First-principles data

Within r2SCAN+rVV10, SiTeS (P2₁/c, #14) is found to have a conventional cell volume of 350.2 Å³ and a number of atoms in the cell of 12. Within r2SCAN+U, copper manganese fluoride (CuMnF₄) (C2/m, #12) is found to have a conventional cell volume of 138.4 Å³ and a number of atoms in the cell of 12. Cd₅S₄Te (R3m, #160) was studied in PBEsol, where its unit cell volume (hexagonal axes) equals 796.5 Å³, its number of atoms in the cell equals 30 and its volume per atom equals 26.55 Å³. AgZnGa (I4mm) was studied in PET-OMAD-S (machine-learned potential), where its unit cell volume (6 atoms) equals 95.85 Å³. Within SevenNet-0 (machine-learned potential), Cs₃SeO₄F (P4̄3m, #215) is found to have a unit cell volume of 230.8 Å³, a number of atoms in the cell of 9 and a volume per atom of 25.64 Å³. Within LDA, beryllium selenide (BeSe) (P4₂/mnm, #136) is found to have a unit cell volume (Z = 4) of 138.4 Å³ and a volume per atom of 17.30 Å³. lithium strontium cobalt oxide (LiSrCoO₃) (P4/mmm, #123) was studied in r2SCAN+U, where its cell volume V (Z = 2) equals 143.2 Å³. Within PBE, the Fe-Pt compound FePt (R3̄m, #166) is found to have a cell volume V (hexagonal axes) of 84.94 Å³, a number of atoms in the cell of 6 and a volume per atom of 14.16 Å³. Al₂Cu₂TeSe₃ (C2, #5) was studied in r²SCAN, where its unit cell volume equals 366.9 Å³ and its number of formula units Z equals 2. Within r²SCAN, beryllium indium telluride (Be₃In₂Te₄) (I4̄m2, #119) is found to have a cell volume V (18 atoms) of 465.1 Å³. HgTaI6 (C2/m) was studied in r2SCAN+rVV10, where its cell volume V (Z = 2) equals 616.6 Å³. Within HSE06, the Hf-Pt-Al compound HfPt₆Al (Amm2, #38) is found to have a conventional cell volume (Z = 6) of 736.1 Å³. Within MACE-MPA-0 (machine-learned potential), indium aluminum phosphide (In₂Al₃P₅) (C2, #5) is found to have a unit cell volume of 458.3 Å³ and a number of formula units Z of 2. KFr₃Br₃Cl (Amm2, #38) was studied in r²SCAN, where its unit cell volume (Z = 2) equals 746.6 Å³. Within r²SCAN, the Fe-Co-Cu-Al compound Fe₃CoCuAl₅ (Pm, #6) is found to have a unit-cell volume (Z = 1) of 122.9 Å³ and a volume per atom of 12.29 Å³. manganese hafnium fluoride (MnHfF₆) (Fm3̄m, #225) was studied in HSE06, where its cell volume equals 560.1 Å³, its number of formula units Z equals 4 and its volume per atom equals 17.50 Å³.